First-principles data

We ran PBEsol+DMFT on Sr₂Mo₂CP₂ (C2/m) (at the lattice parameters of Sr₂Mn₂CP₂) and found that its electronic specific heat coefficient is 15.358 mJ/(mol K²).

When CrB-type vanadium monoboride (VB) (Cmcm) is calculated with PBEsol+DMFT, the electronic specific heat coefficient is 1.816 mJ/(mol K²).

We ran PBEsol+DMFT on MoPO₅ (C2/c) (P = 2 GPa) and found that its electronic specific heat coefficient is 29.960 mJ/(mol K²).

When the scandium ruthenium germanide ScRuGe (P6̄2m) is calculated with PBEsol+DMFT, the electronic specific heat coefficient is 2.229 mJ/(mol K²).

We ran PBEsol+DMFT on the Co-Al compound Co₃Al (Fm3̄m) and found that its electronic specific heat coefficient is 101.88 mJ/(mol K²).

When the calcium rhodium cobalt phosphide CaRhCoP₂ (I4̄m2) is calculated with PBEsol+DMFT, the electronic specific heat coefficient is 9.710 mJ/(mol K²).

When the Nb-Zn-Bi compound Nb₆ZnBi₂ (P6̄2m) is calculated with PBEsol+DMFT, the electronic specific heat coefficient is 23.211 mJ/(mol K²).

When the vanadium tungsten boride V₂WB₆ (R3̄m) is calculated with PBEsol+DMFT, the electronic specific heat coefficient is 12.546 mJ/(mol K²).

When CoPdPt3Ni4 (Fmm2) is calculated with PBEsol+DMFT, the electronic specific heat coefficient is 142.38 mJ/(mol K²).

We ran PBEsol+DMFT on the vanadium manganese silicide V₃Mn₄Si (R3̄m) (under uniaxial strain of -2% in the [11̄00] direction) and found that its electronic specific heat coefficient is 25.648 mJ/(mol K²).

When the zirconium titanium vanadium nitride ZrTiV₄N₂ (Imma) is calculated with PBEsol+DMFT, the electronic specific heat coefficient is 21.120 mJ/(mol K²).

We ran PBEsol+DMFT on the Ti-Co-Ni compound TiCoNi₂ (P4/mmm) (-2% (001) biaxial strain) and found that its electronic specific heat coefficient is 20.644 mJ/(mol K²).

We ran PBEsol+DMFT on Y₆NiSiGe (P6̄) and found that its electronic specific heat coefficient is 27.450 mJ/(mol K²).

We ran PBEsol+DMFT on LiTiTe2 (P-3m1) (on the lattice of LiScTe2) and found that its electronic specific heat coefficient is 25.792 mJ/(mol K²).

We ran PBEsol+DMFT on Ca2NiPd (Fm-3m) and found that its electronic specific heat coefficient is 5.048 mJ/(mol K²).

We ran PBEsol+DMFT on the titanium iridium nitride Ti₃IrN (Pm3̄m) and found that its electronic specific heat coefficient is 8.825 mJ/(mol K²).

When the titanium tantalum vanadium nitride Ti₄Ta₃VN₄ (I4mm) is calculated with PBEsol+DMFT, the electronic specific heat coefficient is 16.80 mJ/(mol K²).

We ran PBEsol+DMFT on the Co-Rh compound Co₄Rh (I4/m) and found that its electronic specific heat coefficient is 52.90 mJ/(mol K²).

When the (001) surface of CoNi2Al2 (I4/mmm) (7.2 Å film) is calculated with PBEsol+DMFT, the electronic specific heat coefficient is 11.375 mJ/(mol K²).

When the (112̄0) surface plane of Ni-Pt compound NiPt (P3m1) (4.0 Å thick layer) is calculated with PBEsol+DMFT, the electronic specific heat coefficient is 27.06 mJ/(mol K²).

We ran PBEsol+DMFT on the (010) surface plane of vanadium selenide V₂Se₃ (Cm) (10.3 Å thick layer) and found that its electronic specific heat coefficient is 19.295 mJ/(mol K²).

When gamma-titanium aluminide (TiAl) (under uniaxial strain of -1% in the [001] direction) is calculated with PBEsol+DMFT, the electronic specific heat coefficient is 5.762 mJ/(mol K²).

When the Fe-Co-Ga compound FeCo₃Ga₄ (P4/mmm) is calculated with PBEsol+DMFT, the electronic specific heat coefficient is 39.464 mJ/(mol K²).

When the nickel nitride Ni₈N (Fm3̄m) is calculated with PBEsol+DMFT, the electronic specific heat coefficient is 86.211 mJ/(mol K²).